Calculated properties

| compound | symmetry | theory | result |
|---|---|---|---|
| PrIrGe | Pnma | r2SCAN | cell volume (Z = 4) 241.9 Å³ |
| Ni2ZrAl | Fm-3m | r2SCAN | unit-cell volume 224.8 Å³; number of atoms in the cell 16 |
| ScHf4 | I4/m | r2SCAN | unit cell volume 226.6 Å³; number of formula units Z 2; volume per atom 22.66 Å³ |
| calcite-type VBO3 | R-3c | BEEF-vdW | cell volume (hexagonal axes, 30 atoms) 276.9 Å³ |
| W4Mo3 | R-3m | SCAN+rVV10 | conventional cell volume (hexagonal axes) 327.0 Å³; number of formula units Z 3; volume per atom 15.57 Å³ |
| barium dichloride (BaCl2) | Pnma | LDA | volume of the unit cell 322.8 Å³; number of formula units Z 4 |
| ReGe2 | C2/m | PBEsol | unit cell volume 190.1 Å³; number of formula units Z 4 |
| CrB-type scandium monosilicide | - | revTPSS | conventional cell volume 142.4 Å³; number of atoms in the cell 8 |
| Sn3Zn2Te5 | R-3m | PET-MAD-S 1.6 (machine-learned potential) | unit cell volume (hexagonal axes) 856.0 Å³; number of atoms in the cell 30; volume per atom 28.53 Å³ |
| Mg2Cd2S3Se | Amm2 | MACE-MPA-0 (machine-learned potential) | unit cell volume 410.4 Å³; number of atoms in the cell 16 |
| silver bismuth sulphide (AgBiS2) | R-3m | r2SCAN | unit-cell volume (hexagonal axes, 12 atoms) 266.7 Å³ |
| Sr2Ru3O12 | I4_1/a | r2SCAN | cell volume V (Z = 4) 1068 Å³; volume per atom 15.71 Å³ |
| FeSi-type ruthenium monosilicide | - | MACE-MPA-0 (machine-learned potential) | cell volume 105.3 Å³; number of atoms in the cell 8 |
| Cs3KS2 | P-4m2 | SevenNet-l3i5+D3(BJ) (machine-learned potential) | volume of the unit cell 252.4 Å³; number of atoms in the cell 6 |
| BaPt(SeO3)2 | C2/m | r2SCAN | unit cell volume 344.8 Å³; number of atoms in the cell 20; volume per atom 17.24 Å³ |
| Mg2ZnO3 | I4/mmm | LDA | cell volume (Z = 2) 112.1 Å³ |